DFT results

According to GFN1-xTB (tight binding), Si₆Ge₅C (P31m, No. 157) has a unit cell volume of 246.3 Å³ and a number of atoms in the cell of 12.

According to r2SCAN, TiCo2Pt (P4/mmm) has a cell volume of 51.64 Å³, a number of formula units Z of 1 and a volume per atom of 12.91 Å³.

At the vdW-DF-cx level, silicon monoselenide (Cmc2₁, No. 36) shows a unit-cell volume (8 atoms) of 190.5 Å³ and a volume per atom of 23.82 Å³.

According to r2SCAN, V₅S₉ (P1̄, No. 2) has a conventional cell volume (56 atoms) of 1002 Å³ and a volume per atom of 17.89 Å³.

According to r²SCAN+rVV10, La₂CdSe₄ (P2/c, No. 13) has a cell volume (Z = 2) of 441.1 Å³.

At the PBEsol+D3 level, Cu₂HgIn₂Se₃S₂ (Cm, No. 8) shows a conventional cell volume of 460.6 Å³ and a number of atoms in the cell of 20.

According to MACE-MPA-0 (machine-learned potential), CoPt (Pnma) has a unit cell volume (8 atoms) of 108.2 Å³.

According to MACE-MPA-0+D3(BJ) (machine-learned potential), ordered Hf₀.₅Zr₀.₅O₂ (I4₁/a, No. 88) has a unit cell volume of 271.5 Å³ and a number of atoms in the cell of 24.